Calculated properties

crystal	space group	functional	result
NbBeSi	Pnma	r2SCAN	magnitude of the Be quadrupole coupling constant 0.393 MHz; highest ν$_{NQR}$(Be) 0.196 MHz; silicon electric field gradient (V$_{zz}$) 2.52 ×10²¹ V/m²; EFG asymmetry (Si) 0.17
URu₄B₄	I4₁/acd	r2SCAN	magnitude of the B quadrupole coupling constant 0.440 MHz; highest ν$_{NQR}$(B) 0.241 MHz
copper magnesium tin selenide	Pmn2$_1$	r2SCAN	magnitude of the Mg quadrupole coupling constant 0.328 MHz; highest ν$_{NQR}$(Mg) 0.095 MHz; tin electric field gradient (V$_{zz}$) 0.81 ×10²¹ V/m²; EFG asymmetry (Sn) 0.70
CrXeF$_6$	P2$_1$/c	r²SCAN+U+rVV10	magnitude of the Xe quadrupole coupling constant 691 MHz; highest ν$_{NQR}$(Xe) 346 MHz
Cr2GeC MAX phase	P63/mmc	r2SCAN	magnitude of the Ge quadrupole coupling constant 91.2 MHz; highest ν$_{NQR}$(Ge) 15.2 MHz; carbon electric field gradient (V$_{zz}$) 0.22 ×10²¹ V/m²; EFG asymmetry (C) 0.00
Sr2Pt4AlGe3	P-4m2	r2SCAN	magnitude of the Al quadrupole coupling constant 3.65 MHz; highest ν$_{NQR}$(Al) 1.09 MHz
La$_2$Mn$_2$O$_7$	Fd-3m	r²SCAN+U	magnitude of the Mn quadrupole coupling constant 13.8 MHz; highest ν$_{NQR}$(Mn) 4.14 MHz
CsVMo2O8	P-3m1	r²SCAN+U	magnitude of the V quadrupole coupling constant 9.88 MHz; highest ν$_{NQR}$(V) 2.11 MHz; molybdenum electric field gradient (V$_{zz}$) 3.02 ×10²¹ V/m²; EFG asymmetry (Mo) 0.09; magnitude of the Mo quadrupole coupling constant 1.61 MHz; highest ν$_{NQR}$(Mo) 0.482 MHz
Sr2Au4InGe3	P-4m2	r2SCAN	magnitude of the In quadrupole coupling constant 161 MHz; highest ν$_{NQR}$(In) 26.8 MHz
Sc$_3$Ru$_2$PtGa$_3$	P-62m	r2SCAN	magnitude of the Ru quadrupole coupling constant 67.7 MHz; highest ν$_{NQR}$(Ru) 20.3 MHz; gallium electric field gradient (V$_{zz}$) 4.18 ×10²¹ V/m²; EFG asymmetry (Ga) 0.25; magnitude of the Ga quadrupole coupling constant 17.3 MHz; highest ν$_{NQR}$(Ga) 8.73 MHz
C16H26O2S2	P-1	r²SCAN+rVV10	magnitude of the S quadrupole coupling constant 29.6 MHz; highest ν$_{NQR}$(S) 15.0 MHz
BaScIn	P4/nmm	r2SCAN	magnitude of the Sc quadrupole coupling constant 12.2 MHz; highest ν$_{NQR}$(Sc) 2.62 MHz; indium electric field gradient (V$_{zz}$) 8.21 ×10²¹ V/m²; EFG asymmetry (In) 0.00; magnitude of the In quadrupole coupling constant 153 MHz; highest ν$_{NQR}$(In) 25.5 MHz
C$_{10}$H$_8$CuN$_2$O$_6$PV	P-1	r²SCAN+rVV10	magnitude of the V quadrupole coupling constant 5.18 MHz; highest ν$_{NQR}$(V) 1.10 MHz; phosphorus electric field gradient (V$_{zz}$) -3.72 ×10²¹ V/m²; EFG asymmetry (P) 0.62
SrRu$_2$Al$_{10}$	Cmcm	r2SCAN	magnitude of the Ru quadrupole coupling constant 39.8 MHz; highest ν$_{NQR}$(Ru) 11.1 MHz
Sc$_2$MgAg	P4/mmm	r2SCAN	magnitude of the Mg quadrupole coupling constant 4.26 MHz; highest ν$_{NQR}$(Mg) 1.28 MHz; silver electric field gradient (V$_{zz}$) 6.29 ×10²¹ V/m²; EFG asymmetry (Ag) 0.00
Au$_2$GaAl	P2$_1$/c	r2SCAN	magnitude of the Al quadrupole coupling constant 6.66 MHz; highest ν$_{NQR}$(Al) 1.96 MHz
K5NaO2Cl2	Amm2	r²SCAN+rVV10	magnitude of the O quadrupole coupling constant 0.925 MHz; highest ν$_{NQR}$(O) 0.277 MHz
SrInBi$_4$	Cmcm	r²SCAN+rVV10	magnitude of the In quadrupole coupling constant 176 MHz; highest ν$_{NQR}$(In) 28.1 MHz
K₃Bi₃USe₈	R3̄m	r²SCAN+rVV10	magnitude of the Bi quadrupole coupling constant 75.1 MHz; highest ν$_{NQR}$(Bi) 12.0 MHz
Ca2CrF8	P-1	r²SCAN+U	magnitude of the Cr quadrupole coupling constant 32.6 MHz; highest ν$_{NQR}$(Cr) 18.1 MHz
La2CoN2	I4/mmm	r2SCAN	magnitude of the Co quadrupole coupling constant 20.3 MHz; highest ν$_{NQR}$(Co) 4.32 MHz; nitrogen electric field gradient (V$_{zz}$) -0.84 ×10²¹ V/m²; EFG asymmetry (N) 0.22; magnitude of the N quadrupole coupling constant 0.414 MHz; highest ν$_{NQR}$(N) 0.333 MHz
CsRbK$_2$OBr$_2$	I4mm	r²SCAN+rVV10	magnitude of the Rb quadrupole coupling constant 28.1 MHz; highest ν$_{NQR}$(Rb) 14.1 MHz; potassium electric field gradient (V$_{zz}$) -8.71 ×10²¹ V/m²; EFG asymmetry (K) 0.14; magnitude of the K quadrupole coupling constant 12.7 MHz; highest ν$_{NQR}$(K) 6.37 MHz
LuRuB2	Pnma	r2SCAN	magnitude of the Ru quadrupole coupling constant 65.1 MHz; highest ν$_{NQR}$(Ru) 17.6 MHz; boron electric field gradient (V$_{zz}$) 0.38 ×10²¹ V/m²; EFG asymmetry (B) 0.81; magnitude of the B quadrupole coupling constant 0.370 MHz; highest ν$_{NQR}$(B) 0.204 MHz
SrMnSbO6	P312	r²SCAN+U	magnitude of the Mn quadrupole coupling constant 13.0 MHz; highest ν$_{NQR}$(Mn) 3.89 MHz; antimony electric field gradient (V$_{zz}$) 3.75 ×10²¹ V/m²; EFG asymmetry (Sb) 0.00; magnitude of the Sb quadrupole coupling constant 49.3 MHz; highest ν$_{NQR}$(Sb) 14.8 MHz
Ca$_6$N$_3$H$_2$I	P-3m1	r2SCAN	magnitude of the I quadrupole coupling constant 501 MHz; highest ν$_{NQR}$(I) 150 MHz
Mn4NiAuN2	P-6m2	r2SCAN	magnitude of the N quadrupole coupling constant 0.477 MHz; highest ν$_{NQR}$(N) 0.393 MHz
CaMgPd$_2$Ga$_2$	P-3m1	r2SCAN	magnitude of the Mg quadrupole coupling constant 4.92 MHz; highest ν$_{NQR}$(Mg) 1.47 MHz; palladium electric field gradient (V$_{zz}$) 3.15 ×10²¹ V/m²; EFG asymmetry (Pd) 0.00; magnitude of the Pd quadrupole coupling constant 50.3 MHz; highest ν$_{NQR}$(Pd) 15.1 MHz
SrPt2AlGe	P4/nmm	r2SCAN	magnitude of the Al quadrupole coupling constant 2.83 MHz; highest ν$_{NQR}$(Al) 0.848 MHz; germanium electric field gradient (V$_{zz}$) -1.12 ×10²¹ V/m²; EFG asymmetry (Ge) 0.00; magnitude of the Ge quadrupole coupling constant 5.32 MHz; highest ν$_{NQR}$(Ge) 0.886 MHz
Sr6PdSb2	P-62m	r²SCAN+rVV10	magnitude of the Sb quadrupole coupling constant 0.876 MHz; highest ν$_{NQR}$(Sb) 0.263 MHz
Ti$_2$Mn$_2$C$_3$	C2/m	r2SCAN	magnitude of the Mn quadrupole coupling constant 33.4 MHz; highest ν$_{NQR}$(Mn) 10.0 MHz
C$_{11}$H$_6$ClMnO$_4$S	P-1	r²SCAN+rVV10	magnitude of the S quadrupole coupling constant 25.8 MHz; highest ν$_{NQR}$(S) 14.4 MHz; chlorine electric field gradient (V$_{zz}$) 35.0 ×10²¹ V/m²; EFG asymmetry (Cl) 0.15; magnitude of the Cl quadrupole coupling constant 69.2 MHz; highest ν$_{NQR}$(Cl) 34.7 MHz
SrMg$_2$AuSn	I4mm	r2SCAN	magnitude of the Mg quadrupole coupling constant 0.411 MHz; highest ν$_{NQR}$(Mg) 0.109 MHz; tin electric field gradient (V$_{zz}$) 13.2 ×10²¹ V/m²; EFG asymmetry (Sn) 0.00